DFT results

formula & symmetry & functional & result \\
\hline
Ag$_{4}$Au$_{2}$Ba$_{3}$ & C2/m & r²SCAN & density of states at the Fermi level with spin-orbit coupling 0.34 per eV per atom \\
In$_{9}$Sn$_{2}$Sr$_{3}$ & Immm & r²SCAN & density of states at the Fermi level with spin-orbit coupling 0.39 per eV per atom \\
AuIr$_{2}$Mg$_{2}$Sc$_{5}$ & P4/mbm & r²SCAN & density of states at the Fermi level with spin-orbit coupling 0.89 per eV per atom \\
Hf4RhGa3 & Pmm2 & r²SCAN & density of states at the Fermi level with spin-orbit coupling 0.52 per eV per atom \\
CuLaPt & P6$_{3}$/mmc & r²SCAN & density of states at the Fermi level with spin-orbit coupling 0.59 per eV per atom; E$_{coh}$ with spin-orbit coupling 5.09 eV atom⁻¹ \\
HgTh$_{2}$ & I4/mcm & r²SCAN & density of states at the Fermi level with spin-orbit coupling 1.00 per eV per atom \\
Mn$_{2}$Ni$_{5}$Sn & Pbam & r²SCAN & density of states at the Fermi level with spin-orbit coupling 0.37 per eV per atom \\
Ba$_{3}$Pt$_{2}$Zn$_{9}$ & Immm & r²SCAN & density of states at the Fermi level with spin-orbit coupling 0.51 per eV per atom \\
AgCl$_{5}$HgTl & C2/c & r2SCAN+rVV10 & density of states at the Fermi level with spin-orbit coupling 0.12 per eV per atom \\
GeSb$_{2}$Se$_{4}$ & R3m & r2SCAN+rVV10 & density of states at the Fermi level with spin-orbit coupling 0.002 per eV per atom \\
AsBiGaSr$_{2}$ & P2$_{1}$/m & r2SCAN+rVV10 & density of states at the Fermi level with spin-orbit coupling 0.43 per eV per atom \\
CoTa & P6$_{3}$/mmc & r²SCAN & density of states at the Fermi level with spin-orbit coupling 0.84 per eV per atom; E$_{coh}$ with spin-orbit coupling 6.19 eV atom⁻¹ \\
Ga$_{2}$HfPd & Cmcm & r²SCAN & density of states at the Fermi level with spin-orbit coupling 0.43 per eV per atom \\
BaRuAuP & P4/nmm & r²SCAN & density of states at the Fermi level with spin-orbit coupling 0.36 per eV per atom \\
Cr$_{3}$Cu$_{2}$S$_{8}$Ta & Pmma & r²SCAN & density of states at the Fermi level with spin-orbit coupling 0.23 per eV per atom; E$_{coh}$ with spin-orbit coupling 4.47 eV atom⁻¹ \\
SnSr & Cmcm & r²SCAN & density of states at the Fermi level with spin-orbit coupling 0.37 per eV per atom \\
W2TeSe3 & Pm & r2SCAN+rVV10 & density of states at the Fermi level with spin-orbit coupling 0.08 per eV per atom \\
HfLaPd$_{6}$ & P4/mmm & r²SCAN & density of states at the Fermi level with spin-orbit coupling 0.19 per eV per atom \\
Hf$_{2}$NiSi$_{2}$ & C2/m & r²SCAN & density of states at the Fermi level with spin-orbit coupling 0.56 per eV per atom; E$_{coh}$ with spin-orbit coupling 6.08 eV atom⁻¹ \\
MgPtY & Pnma & r²SCAN & density of states at the Fermi level with spin-orbit coupling 0.50 per eV per atom; E$_{coh}$ with spin-orbit coupling 4.65 eV atom⁻¹ \\
Au$_{7}$Sb$_{3}$ & Immm & r²SCAN & density of states at the Fermi level with spin-orbit coupling 0.39 per eV per atom \\
Cu$_{2}$Sb & C2/m & r2SCAN+rVV10 & density of states at the Fermi level with spin-orbit coupling 0.31 per eV per atom \\
Ra$_{2}$MnCmO$_{6}$ & Fm$\bar{3}$m & r2SCAN+U & density of states at the Fermi level with spin-orbit coupling 0.29 per eV per atom \\
AlPd$_{3}$Sn$_{4}$Sr$_{2}$ & P$\bar{4}$m2 & r²SCAN & density of states at the Fermi level with spin-orbit coupling 0.40 per eV per atom \\
Ba$_{6}$I$_{2}$Se$_{3}$ & C2/m & r2SCAN+rVV10 & density of states at the Fermi level with spin-orbit coupling 0.51 per eV per atom \\
MnPd$_{7}$Sb$_{2}$ & I4/mmm & r²SCAN & density of states at the Fermi level with spin-orbit coupling 0.31 per eV per atom \\
Ba$_{4}$I$_{2}$IrS & P2/m & r2SCAN+rVV10 & density of states at the Fermi level with spin-orbit coupling 0.47 per eV per atom \\
CuLa$_{6}$Sn$_{2}$ & P$\bar{6}$2m & r²SCAN & density of states at the Fermi level with spin-orbit coupling 0.76 per eV per atom \\
Hf$_{3}$Ir$_{3}$Nb$_{2}$ & P6$_{3}$/mcm & r²SCAN & density of states at the Fermi level with spin-orbit coupling 0.85 per eV per atom; E$_{coh}$ with spin-orbit coupling 7.05 eV atom⁻¹ \\
Ag$_{8}$SnZn$_{2}$ & P2/m & r²SCAN & density of states at the Fermi level with spin-orbit coupling 0.27 per eV per atom \\
FeNiSnTi & F$\bar{4}$3m & r²SCAN & density of states at the Fermi level with spin-orbit coupling 0.55 per eV per atom \\
CuNi$_{8}$Pt$_{6}$ & P$\bar{1}$ & r²SCAN & density of states at the Fermi level with spin-orbit coupling 0.97 per eV per atom; E$_{coh}$ with spin-orbit coupling 4.84 eV atom⁻¹ \\